Computed values

[PBEsol+U] cubic perovskite MoPbO₃: unit cell volume = 62.88 Å³, number of atoms in the cell = 5, volume per atom = 12.58 Å³
[PW91] orthorhombic TaPF (space group #65): volume of the conventional unit cell = 198.4 Å³, number of formula units Z = 4
[DFT (LDA)] tetragonal Au (space group #139): unit cell volume = 33.35 Å³, number of atoms in the cell = 2
[DFT-r2SCAN] cubic InIrHfMg (space group #216): volume of the conventional unit cell (Z = 4) = 282.9 Å³
[DFT-PBEsol] tetragonal PdRh₄Ti₃ (space group #123): unit cell volume = 114.8 Å³, number of formula units Z = 1
[DFT-PBEsol] orthorhombic AgAuCa (space group #44): unit-cell volume (12 atoms) = 262.9 Å³
[PET-OMAD-S (machine-learned potential)] monoclinic V₃Ti₂C₄ (space group #12): cell volume V = 181.1 Å³, number of atoms in the cell = 18
[DFT-PBEsol] P-phase NbNaO₃ (space group #57): unit cell volume (40 atoms) = 473.2 Å³, volume per atom = 11.83 Å³
[PET-OMAD-S (machine-learned potential)] monoclinic Cd₂BeSTe₂ (space group #8): volume of the conventional unit cell (12 atoms) = 316.8 Å³
[DFT-PBEsol] triclinic SnGaAuZr (space group #2): cell volume = 75.28 Å³, number of formula units Z = 1
[DFT (LDA)] r-BN: cell volume (hexagonal axes, Z = 3) = 51.88 Å³, volume per atom = 8.647 Å³
[r2SCAN+SOC] Ca4TaSbN6 (space group C2): cell volume V (Z = 2) = 376.3 Å³
[EAM (force field)] hexagonal AlAu₂Mg (space group #194): volume of the unit cell (8 atoms) = 154.4 Å³
[MACE-MPA-0 (machine-learned potential)] rhombohedral Co₂La₂Ge (space group #166): cell volume (hexagonal axes, 15 atoms) = 353.6 Å³
[DFT-PBEsol] rock-salt InN (space group Fm-3m): volume of the unit cell (Z = 4) = 100.5 Å³, volume per atom = 12.57 Å³
[DFT-HSE06] tetragonal Al₄MgAgLa (space group #123): unit cell volume (7 atoms) = 149.2 Å³
[DFT-PBEsol] BaTaO2 (space group C2/m) (remark: doubtful: it relaxed to a cell whose proportions differ from the given one's by over 8%): unit cell volume = 112.7 Å³, number of atoms in the cell = 8
[DFT-PBEsol] HfZrW4 (space group F-43m): unit-cell volume = 432.2 Å³, number of atoms in the cell = 24
[r2SCAN+D3(BJ)] monoclinic Zr₂HfS₂Se₂Te₂ (space group #8): unit cell volume (Z = 2) = 484.8 Å³, volume per atom = 26.93 Å³
[DFT-PBEsol] orthorhombic NbRbSe₃ (space group #36): unit cell volume = 547.3 Å³, number of formula units Z = 4, volume per atom = 27.36 Å³
[r2SCAN+rVV10] cubic Zr₆RhBr₁₅ (space group #229): unit cell volume (44 atoms) = 1245 Å³
[SevenNet-l3i5 (machine-learned potential)] trigonal NbSi₃C₄ (space group #156): cell volume (Z = 1) = 90.89 Å³
[r2SCAN+SOC] trigonal ZnCd₂Te₃ (space group #156): unit cell volume (6 atoms) = 197.9 Å³
[r2SCAN+U] triclinic FeV₃Sb₂P₆O₂₄ (space group #1): cell volume V = 472.7 Å³, number of formula units Z = 1
[rev-vdW-DF2] hexagonal RuI₃ (space group #193): unit cell volume = 254.9 Å³, number of atoms in the cell = 8
[DFT-r2SCAN] C-type GaP₃O₉: cell volume V = 1844 Å³, number of atoms in the cell = 156, volume per atom = 11.82 Å³
[DFT-PBE] orthorhombic AuMgSr (space group #62): unit cell volume (Z = 4) = 322.0 Å³, volume per atom = 26.83 Å³
[r2SCAN+rVV10] monoclinic Li₂GeN₂ (space group #14): cell volume V (Z = 4) = 198.2 Å³
[r2SCAN+rVV10] inverse perovskite Sr₃SbN: cell volume V = 137.6 Å³, number of atoms in the cell = 5, volume per atom = 27.52 Å³
[DFT-HSE06] rhombohedral ZnPb₃STe₃ (space group #160) (remark: doubtful: the cell may not be fully relaxed): cell volume (hexagonal axes) = 710.0 Å³, number of atoms in the cell = 24, volume per atom = 29.58 Å³
[r2SCAN+rVV10] triclinic WNb₂TiBa₂O₁₂ (space group #1): unit-cell volume = 243.5 Å³, number of atoms in the cell = 18
[DFT-r2SCAN] tetragonal SnAu₈ (space group #139): cell volume V = 326.3 Å³, number of formula units Z = 2, volume per atom = 18.13 Å³